First-principles data

With PET-OMAD-S (machine-learned potential), we obtain for Ag1 N2 Ta1 [I-42d] a volume of the unit cell (Z = 4) of 229.9 Å³.

Calculations on Ga2B2SbP3 [Fmm2] with DFT (PBE) yield a conventional cell volume (32 atoms) of 562.1 Å³.

Calculations on zinc-blende CdS [F-43m] with DFT (PBE) yield a unit cell volume of 208.8 Å³ and a number of formula units Z of 4.

Calculations on gamma-Ag2WO4 with revPBE+D3 (remark: D3 may have made this false) yield a unit cell volume (Z = 8) of 832.2 Å³.

Calculations on Co1 Cr1 S2 [P-4m2] with r²SCAN+rVV10 yield a unit-cell volume (Z = 1) of 71.56 Å³ and a volume per atom of 17.89 Å³.

Calculations on Cu5 Pt1 [P4/mmm] with DFT (LDA) yield a unit cell volume of 69.49 Å³ and a number of formula units Z of 1.

With DFT (PBE), we obtain for As2 Be2 Sr1 [P-3m1] a unit cell volume (5 atoms) of 96.20 Å³ and a volume per atom of 19.24 Å³.

With WC, we obtain for zinc-blende ZnS a unit cell volume (8 atoms) of 153.7 Å³.

With DFT (PBEsol), we obtain for Al1 Mg1 [Pmma] a conventional cell volume (4 atoms) of 75.53 Å³ and a volume per atom of 18.88 Å³.

Calculations on Mn1 Ni2 Rh1 Se8 [C2/m] with r²SCAN+rVV10 (remark: not the ground state) yield a unit-cell volume of 458.9 Å³, a number of atoms in the cell of 24 and a volume per atom of 19.12 Å³.

Calculations on C2 Rh6 S2 Sc1 [Pm] with DFT (PBE) yield a volume of the unit cell of 152.1 Å³, a number of formula units Z of 1 and a volume per atom of 13.83 Å³.

With PET-OMat-S (machine-learned potential), we obtain for As1 I5 Pb4 [C2/m] a conventional cell volume of 838.0 Å³, a number of atoms in the cell of 20 and a volume per atom of 41.90 Å³.

With DFT (r2SCAN), we obtain for Mn2Bi [P4/nmm] (remark: not the ground state; doubtful) a unit-cell volume of 121.4 Å³, a number of formula units Z of 2 and a volume per atom of 20.23 Å³.

Calculations on Mg4ZnSTe2Se2 [P1] with r²SCAN+rVV10 yield a volume of the unit cell of 270.6 Å³ and a number of formula units Z of 1.

Calculations on C2 In1 Sn1 Ti4 [P-6m2] with PET-MAD-S 1.6 (machine-learned potential) yield a cell volume V of 119.9 Å³ and a number of atoms in the cell of 8.

Calculations on Be4 Co3 Pt1 [P4/mmm] with DFT (r2SCAN) yield a conventional cell volume of 74.72 Å³ and a number of formula units Z of 1.